DFT results

At the r2SCAN+U+rVV10 level, monoclinic Al₅Cu₄Si₄O₁₈ in Pm shows a barrier height for layer gliding of 2.31 meV/Å² and an interlayer sliding barrier (at the harder gap if there are two) of 2.31 meV/Å².
According to r2SCAN+U, orthorhombic NiLaSrO₄ in Cmcm has a net magnetization of 0.1 μB per atom.
At the hybrid DFT (HSE06) level, hexagonal PdSrSi in P6₃/mmc shows a theoretical bandgap energy of 0.0 eV.
At the r2SCAN+rVV10 level, TiRe (110) [Pm3̄m] on top of Rh (110) [Fm3̄m] shows an ideal work of separation (W_sep) of 5.34 J/m², a minimum distance across the interface d_min of 2.42 Å and a contact potential difference Φ(film) − Φ(substrate) of 0.227 eV.
According to DFT (r2SCAN), HfCu2Zn2 in Pmmn has a minimum copper–zinc bond distance d_min of 2.43 Å and a minimum hafnium–copper bond distance d_min of 2.84 Å.
According to DFT (r2SCAN), tetragonal InZn₂Ti₃ in P4/mmm has a minimum titanium–zinc bond distance d_min of 2.76 Å and a shortest In–In bond length of 2.88 Å.
According to r2SCAN+rVV10, Y6CTe5 in C2/m has an interband ε_2 at 3 eV of 6.0 and an interband ε_2 at 5 eV of 11.
At the r2SCAN+rVV10 level, triclinic C₁₈H₂₈MnN₆O₂S₂ in P1̄ shows a bulk modulus K of 12 GPa.